Calculated properties

Ba2 Cr1 O6 Zr1 [I4/mmm, tetragonal] by r2SCAN+U → Néel transition temperature 40 K, mean-field ordering temperature 54 K, θCW -57 K, total magnon bandwidth W_mag 16 meV, maximum magnon velocity 8.4 km s⁻¹, magnon velocity (minimum) 5.9 km s⁻¹